crystal & space group & case & measured & theory & remark & result \\
\hline
Al2SiO & I-42d & - & - & r2SCAN + SOC & The undoped crystal's own electrons and holes change the coefficient by 10 μV/K or more up to 10²⁰ per cm³ at 300 K, up to 10²¹ at 600 K and up to 10²¹ at 900 K, and the second set's often at heavier doping and lower temperature too. Those values hang on the overlap, and on giving electrons and holes the same relaxation time. r2SCAN can close a real gap. HSE06 gives these bands no gap & undoped electrical conductivity over relaxation time along the a axis at room temperature 34 ×10¹⁸ per Ω m s; undoped electrical conductivity over relaxation time along the a axis at 600 K 36 ×10¹⁸ per Ω m s; undoped electrical conductivity over relaxation time along the a axis at 900 K 40 ×10¹⁸ per Ω m s; intrinsic c-axis conductivity per unit relaxation time (σ$_{c}$/τ) at room temperature 25 ×10¹⁸ per Ω m s; intrinsic c-axis conductivity per unit relaxation time (σ$_{c}$/τ) at T = 600 K 27 ×10¹⁸ per Ω m s; intrinsic c-axis conductivity per unit relaxation time (σ$_{c}$/τ) at T = 900 K 30 ×10¹⁸ per Ω m s \\
BaSn(PO$_{4}$)$_{2}$ & P-3 & T/K = 600 & - & r2SCAN & - & phononic part of the thermal conductivity for heat flow along the crystallographic a axis 1.6 W/m·K; phonon thermal conductivity along b 1.6 W/m·K; κ$_{L}$ along c 0.96 W/m·K \\
Ca$_{3}$SnSe$_{4}$ & P4/mmm & T/K = 600 & - & r2SCAN+rVV10 & - & volumetric heat capacity at constant volume 1.57 MJ/(m³ K) \\
La$_{2}$NiCu$_{3}$ & Pmm2 & - & - & r2SCAN & - & formation enthalpy -0.21 eV per atom \\
SrZrF$_{6}$ (strontium hexafluorozirconate) & Cmme & mobile holes (h⁺) & - & HSE06 + SOC & - & (PF/τ)_max (300 K) 14 ×10¹⁰ W/(m K² s); (PF/τ)_max (600 K) 23 ×10¹⁰ W/(m K² s); (PF/τ)_max (900 K) 25 ×10¹⁰ W/(m K² s) \\
rocksalt magnesium oxide & - & H$_\text{i}$-H$_\text{i}$ pair & - & PBE0 & - & binding energy of the complex (positive if bound) for H$_\text{i}^{+1}$ + H$_\text{i}^{+1}$ ⇌ (H$_\text{i}$–H$_\text{i}$)$^{+2}$ -0.34 eV; binding energy of the complex (positive if bound) for H$_\text{i}^{-1}$ + H$_\text{i}^{+1}$ ⇌ (H$_\text{i}$–H$_\text{i}$)$^{0}$ 2.39 eV; binding energy of the complex (positive if bound) for H$_\text{i}^{-1}$ + H$_\text{i}^{-1}$ ⇌ (H$_\text{i}$–H$_\text{i}$)$^{-2}$ -0.03 eV \\
Mg$_{3}$Hf$_{3}$Zr & P6$_{3}$/m & Zr$_\text{i}^{0}$ center, 28-site supercell, all Δμ = 0 relative to the elemental phases & - & PET-OMat-S (machine-learned potential) & - & ΔE$_{f}$ 2.41 eV \\
Ta$_{3}$Ag & Cmmm & - & - & PBEsol & - & D(E) averaged from about 0.2 eV below to about 0.2 eV above E$_{F}$ 0.787 states/eV per atom; average band velocity magnitude at E$_{F}$ 4.043 10⁵ m/s; unscreened plasma energy averaged over polarisation directions 5.361 eV; direction-averaged ρλ 9.312 10⁻¹⁶ Ω m² \\
CuAu-I ordered InGaAs$_{2}$ & P-4m2 & Te$_\text{As}$-Si$_\text{Ga}$ pair, compositionally ordered alloy & - & HSE06 & - & spin magnetic moment in the +2 charge state 0 Bohr magnetons \\
Ba$_{3}$Ca$_{3}$As$_{2}$P$_{4}$ & P-62m & - & - & r2SCAN+rVV10 & - & ΔE(VB1–VB2) 0.00 eV \\
Sr$_{2}$PtCu$_{2}$ & Immm & - & - & r2SCAN & - & formation enthalpy -0.37 eV per atom \\
PbZrO$_{3}$ (PZO) & Amm2 & - & PbZrO3 (Pbam): bulk modulus 102 GPa & r2SCAN & - & modulus of volume elasticity 132 GPa \\
Y$_{2}$GaSn & P2$_{1}$/m & - & - & r2SCAN & - & V$_{zz}$(Ga) -5.74 ×10²¹ V/m²; (V$_{xx}$ − V$_{yy}$)/V$_{zz}$ at the Ga site 0.28; magnitude of C$_{Q}$(Ga) 23.7 MHz; highest nuclear quadrupole resonance frequency of gallium 12.0 MHz; V$_{zz}$(Sn) -8.92 ×10²¹ V/m²; (V$_{xx}$ − V$_{yy}$)/V$_{zz}$ at the Sn site 0.54 \\
YWN$_{3}$ & R3c & - & - & r2SCAN + SOC & - & relaxation-time-normalized electrical conductivity of the undoped crystal at 900 K 0.00064 ×10¹⁸ per Ω m s \\
Sc3NiGa3Ge2 & P-62m & - & - & PBEsol & - & atomic volume 16.4 Å³ per atom \\
Li$_{6}$Ni$_{2}$O$_{7}$ & P-1 & - & - & r2SCAN+U & - & electron m* at 12° relative to [1−10] 1.4 mₑ; electron effective mass at 20° from the normal to the ab plane 2.8 mₑ; electron m* at 15° relative to [111] 14 mₑ \\
ScMoO$_{4}$F & Pnma & - & - & HSE06 & - & net spin moment 0.00 μ_B/atom \\
Al$_{5}$C$_{3}$N & P6$_{3}$/mmc & - & - & r2SCAN & - & vibrational Helmholtz free energy at 50 K 89 meV per atom; vibrational Helmholtz free energy at 100 K 89 meV per atom; vibrational Helmholtz free energy at 200 K 85 meV per atom; vibrational Helmholtz free energy at 298 K 75 meV per atom; vibrational Helmholtz free energy at 600 K 14 meV per atom; vibrational Helmholtz free energy at 1000 K -119 meV per atom \\
Zr$_{6}$FeSb$_{2}$ & P-62m & V$_\text{Fe}^{0}$ center, at the Fe-rich extreme & - & r2SCAN & - & defect formation energy (no ionic relaxation) 1.26 eV; ΔM$_{tot}$ 1.7 Bohr magnetons \\
CsKRb$_{2}$Li$_{4}$Te$_{4}$ & I4mm & biaxially strained by +1.5% in the (001) plane & - & r2SCAN & - & frequency of the lowest Γ-point optical mode (negative values denote imaginary frequencies) 52.35 cm-1; direction-averaged optical dielectric constant 4.122; direction-averaged n(0) 2.030; extraordinary minus ordinary refractive index -0.077 \\
Sr$_{2}$ZnSbP & P2$_{1}$/m & H$_\text{i}$ center & - & r2SCAN+rVV10 with HSE06 band edges & - & transition level ε(+1/-1) measured from the VBM 0.18 eV; transition level ε(+1/-1) measured down from the CBM 0.81 eV \\
NaCl-type erbium arsenide & - & - & - & r2SCAN & - & shear modulus G 61.8 GPa; Young's modulus E 150 GPa; Poisson coefficient 0.21; crystal density 8.48 g cm⁻³; bulk modulus B 85.9 GPa; Ranganathan–Ostoja-Starzewski anisotropy index 0.45 \\
CsBi$_{3}$Se$_{5}$ & Pnma & - & - & revTPSS & - & formation enthalpy -0.64 eV per atom \\
BaLaO$_{2}$ & P6$_{3}$/mmc & - & - & r2SCAN & - & atomic volume 19.6 Å³ per atom \\
EuMn$_{2}$O$_{5}$ & Pbam & - & - & r2SCAN+U & - & unscreened Drude plasma energy 0.23 eV; opaque-surface solar absorptance α$_{sol}$ 79 %; daylight transmission at 10 nm thickness 69 %; hyperbolic bandwidth 0.00 eV; mean imaginary part of the interband dielectric function from 800 to 2500 nm 1.7 \\
Na$_{2}$CdSnCl$_{6}$ & R3 & S$_\text{Cl}$ center (site 1 of 2), substituted fraction x = 1/24 & - & PET-OMat-S (machine-learned potential) & - & ΔE$_{sub}$ 2.24 eV \\
GdCuS$_{2}$ & P2$_{1}$/c & - & - & r2SCAN & - & Weiss constant θ -5.5 K \\
K$_{2}$YbMgBi$_{2}$ & P-4m2 & T/K = 300 & - & r2SCAN+rVV10 & - & median group velocity of heat-carrying phonons along the direction of highest thermal conductivity 1.2 km/s; median heat-carrier lifetime in the most thermally conductive direction 21 ps \\
Ti$_{0.5}$In$_{1.5}$O$_{3}$ & C2/c & randomly substituted solid solution & - & r2SCAN+U & - & energy of mixing 21.2 meV per atom; regular-solution coefficient of the mixing energy 0.282 eV per shared site; crystal density 6.57 g cm⁻³; relative volume of mixing ΔV$_{mix}$/V$_{Vegard}$ 0.6 % \\
Rb$_{2}$CdO$_{2}$ & Pbcn & - & - & r2SCAN & - & atomic volume 21.3 Å³ per atom \\
BaCu$_{5}$In$_{2}$ & Immm & - & - & r2SCAN & - & 400–700 nm absorption cross section per volume of a sphere in water in the small-particle limit 25 μm²/μm³; 700–1350 nm absorption cross section per volume of a sphere in water in the small-particle limit 3.5 μm²/μm³ \\
SrCu$_{2}$GeO$_{4}$ & I-42m & - & - & PBEsol+D3 & - & D(E) averaged from about 0.2 eV below to about 0.2 eV above E$_{F}$ 0.166 states/eV per atom \\